Calculated properties

RhZn3 [Pm-3m, No. 221] by r2SCAN => reflectance at a wavelength of 450 nm 32 %, reflectance at a wavelength of 550 nm 40 %, reflectance at a wavelength of 633 nm 62 %, reflectance at a wavelength of 650 nm 65 %
Zr4Ru5Sn [P4/mmm, No. 123] by r2SCAN => reflectance at a wavelength of 450 nm 50 %, reflectance at a wavelength of 550 nm 49 %, reflectance at a wavelength of 633 nm 50 %, reflectance at a wavelength of 650 nm 51 %
Mn2Rh6B [Fm-3m, No. 225] by r2SCAN => reflectance at a wavelength of 450 nm 58 %, reflectance at a wavelength of 550 nm 61 %, reflectance at a wavelength of 633 nm 66 %, reflectance at a wavelength of 650 nm 68 %
Sr2Pt3Zn4Sn [P-4m2, No. 115] by r2SCAN => reflectance at a wavelength of 450 nm 56 %, reflectance at a wavelength of 550 nm 62 %, reflectance at a wavelength of 633 nm 61 %, reflectance at a wavelength of 650 nm 60 %
Ta6Nb5 [C2/m, No. 12] by r2SCAN => reflectance at a wavelength of 450 nm 49 %, reflectance at a wavelength of 550 nm 44 %, reflectance at a wavelength of 633 nm 50 %, reflectance at a wavelength of 650 nm 54 %
Sc2Pd6Al [R-3m, No. 166] by r2SCAN => reflectance at a wavelength of 450 nm 58 %, reflectance at a wavelength of 550 nm 59 %, reflectance at a wavelength of 633 nm 55 %, reflectance at a wavelength of 650 nm 54 %
La2NiIn10 [I4/mmm] by r2SCAN => reflectance at a wavelength of 450 nm 65 %, reflectance at a wavelength of 550 nm 59 %, reflectance at a wavelength of 633 nm 63 %, reflectance at a wavelength of 650 nm 64 %
Au2In3 [P6_3/mmc, No. 194] by r2SCAN => reflectance at a wavelength of 450 nm 77 %, reflectance at a wavelength of 550 nm 79 %, reflectance at a wavelength of 633 nm 76 %, reflectance at a wavelength of 650 nm 74 %
AgIn3 [R-3m, No. 166] by r2SCAN => reflectance at a wavelength of 450 nm 85 %, reflectance at a wavelength of 550 nm 84 %, reflectance at a wavelength of 633 nm 82 %, reflectance at a wavelength of 650 nm 81 %
Zr2RuZn3 [R-3m, No. 166] by r2SCAN => reflectance at a wavelength of 450 nm 53 %, reflectance at a wavelength of 550 nm 56 %, reflectance at a wavelength of 633 nm 56 %, reflectance at a wavelength of 650 nm 55 %
Zr6NbIr5 [Cmmm] by r2SCAN => reflectance at a wavelength of 450 nm 54 %, reflectance at a wavelength of 550 nm 58 %, reflectance at a wavelength of 633 nm 60 %, reflectance at a wavelength of 650 nm 61 %
Ag3GaAl3 [P63/m] by r2SCAN => reflectance at a wavelength of 450 nm 78 %, reflectance at a wavelength of 550 nm 79 %, reflectance at a wavelength of 633 nm 80 %, reflectance at a wavelength of 650 nm 81 %
AcCmN2 [R-3m] by r2SCAN => reflectance at a wavelength of 450 nm 24 %, reflectance at a wavelength of 550 nm 25 %, reflectance at a wavelength of 633 nm 25 %, reflectance at a wavelength of 650 nm 26 %
YNiZn3 [P2_1/m, No. 11] by r2SCAN => reflectance at a wavelength of 450 nm 57 %, reflectance at a wavelength of 550 nm 61 %, reflectance at a wavelength of 633 nm 67 %, reflectance at a wavelength of 650 nm 68 %
Rh6IrPt [P4/mmm] by r2SCAN => reflectance at a wavelength of 450 nm 77 %, reflectance at a wavelength of 550 nm 81 %, reflectance at a wavelength of 633 nm 82 %, reflectance at a wavelength of 650 nm 82 %
LaIr4Zn [P-6m2, No. 187] by r2SCAN => reflectance at a wavelength of 450 nm 52 %, reflectance at a wavelength of 550 nm 58 %, reflectance at a wavelength of 633 nm 62 %, reflectance at a wavelength of 650 nm 63 %
BiPd2O4 [P-1, No. 2] by r2SCAN => reflectance at a wavelength of 450 nm 31 %, reflectance at a wavelength of 550 nm 32 %, reflectance at a wavelength of 633 nm 34 %, reflectance at a wavelength of 650 nm 33 %
Sr2Rh4SnGe3 [P-4m2] by r2SCAN => reflectance at a wavelength of 450 nm 45 %, reflectance at a wavelength of 550 nm 52 %, reflectance at a wavelength of 633 nm 60 %, reflectance at a wavelength of 650 nm 62 %
Tl2Ra3O6 [I4/mmm, No. 139] by r2SCAN => reflectance at a wavelength of 450 nm 15 %, reflectance at a wavelength of 550 nm 17 %, reflectance at a wavelength of 633 nm 17 %, reflectance at a wavelength of 650 nm 17 %
MgAg2Zn6 [Immm, No. 71] by r2SCAN => reflectance at a wavelength of 450 nm 74 %, reflectance at a wavelength of 550 nm 71 %, reflectance at a wavelength of 633 nm 69 %, reflectance at a wavelength of 650 nm 71 %
Fe7Ir [Im-3m, No. 229] by r2SCAN => reflectance at a wavelength of 450 nm 53 %, reflectance at a wavelength of 550 nm 54 %, reflectance at a wavelength of 633 nm 55 %, reflectance at a wavelength of 650 nm 56 %
Ta2FeCo9 [P4/mmm, No. 123] by r2SCAN => reflectance at a wavelength of 450 nm 61 %, reflectance at a wavelength of 550 nm 61 %, reflectance at a wavelength of 633 nm 63 %, reflectance at a wavelength of 650 nm 62 %
Au2HfAl [Fm-3m, No. 225] by r2SCAN => reflectance at a wavelength of 450 nm 46 %, reflectance at a wavelength of 550 nm 59 %, reflectance at a wavelength of 633 nm 61 %, reflectance at a wavelength of 650 nm 61 %
BaLaAl2Ge [Cmcm, No. 63] by r2SCAN => reflectance at a wavelength of 450 nm 44 %, reflectance at a wavelength of 550 nm 47 %, reflectance at a wavelength of 633 nm 45 %, reflectance at a wavelength of 650 nm 45 %
Sc3RhIn2GaGe2 [Amm2] by r2SCAN => reflectance at a wavelength of 450 nm 52 %, reflectance at a wavelength of 550 nm 49 %, reflectance at a wavelength of 633 nm 48 %, reflectance at a wavelength of 650 nm 49 %
V2Ru3Zn [P4/mmm, No. 123] by r2SCAN => reflectance at a wavelength of 450 nm 64 %, reflectance at a wavelength of 550 nm 65 %, reflectance at a wavelength of 633 nm 66 %, reflectance at a wavelength of 650 nm 65 %
LaAgAsO [P4/nmm, No. 129] by r2SCAN => reflectance at a wavelength of 450 nm 27 %, reflectance at a wavelength of 550 nm 19 %, reflectance at a wavelength of 633 nm 15 %, reflectance at a wavelength of 650 nm 14 %
NiPo2 [P-3m1, No. 164] by r2SCAN+rVV10 => reflectance at a wavelength of 450 nm 55 %, reflectance at a wavelength of 550 nm 69 %, reflectance at a wavelength of 633 nm 72 %, reflectance at a wavelength of 650 nm 72 %
Ca4In2Sn5 [P2/m, No. 10] by r2SCAN => reflectance at a wavelength of 450 nm 65 %, reflectance at a wavelength of 550 nm 70 %, reflectance at a wavelength of 633 nm 71 %, reflectance at a wavelength of 650 nm 72 %
Sc3Ag2In3 [P-62m, No. 189] by r2SCAN => reflectance at a wavelength of 450 nm 45 %, reflectance at a wavelength of 550 nm 50 %, reflectance at a wavelength of 633 nm 56 %, reflectance at a wavelength of 650 nm 56 %
MgHf5 [P-62m, No. 189] by r2SCAN => reflectance at a wavelength of 450 nm 51 %, reflectance at a wavelength of 550 nm 54 %, reflectance at a wavelength of 633 nm 56 %, reflectance at a wavelength of 650 nm 57 %
Fe2RuGa [P4/mmm] by r2SCAN => reflectance at a wavelength of 450 nm 53 %, reflectance at a wavelength of 550 nm 60 %, reflectance at a wavelength of 633 nm 61 %, reflectance at a wavelength of 650 nm 61 %